DFT results

compound	space group	theory	remark	result
OPoSr₂	R-3m, #166	r²SCAN	-	unit cell volume (hexagonal axes, 12 atoms) 324.6 Å³; volume per atom 27.05 Å³
SiO₂ (silicon dioxide)	C2, #5	HISS	-	unit cell volume 375.7 Å³; number of atoms in the cell 24; volume per atom 15.65 Å³
MgTaIr2	Fm-3m	N12	-	unit cell volume (Z = 4) 244.1 Å³; volume per atom 15.26 Å³
BiHfRu	F-43m, #216	r²SCAN	-	unit cell volume (12 atoms) 261.8 Å³; volume per atom 21.82 Å³
TiO₂ (titania)	P6₃/mmc, #194	DFT-LDA	-	unit cell volume 283.1 Å³; number of formula units Z 4; volume per atom 23.59 Å³
Cu₃PS₄ (copper thiophosphate)	P-43m, #215	HSE	-	unit cell volume (Z = 1) 140.9 Å³
CFe₁₄La₂	P4₂/mnm, #136	r²SCAN	-	unit cell volume (68 atoms) 947.2 Å³
Zr4O7Te	Pmm2	MACE-MPA-0 (machine-learned potential)	doubtful: it relaxed to a cell whose proportions differ from the given one's by over 8%	unit cell volume 187.8 Å³; number of atoms in the cell 12
BN₂Sc	Cm, #8	GGA-PBEsol	-	unit cell volume (Z = 8) 302.1 Å³
PtCu	P63/mmc	GGA-PBEsol	-	unit cell volume (4 atoms) 53.47 Å³
C₂O₆PuRb	C2/c, #15	r²SCAN	-	unit cell volume 580.0 Å³; number of atoms in the cell 40
CaPt3B	P4mm	GGA-PBEsol	-	unit cell volume 77.03 Å³; number of formula units Z 1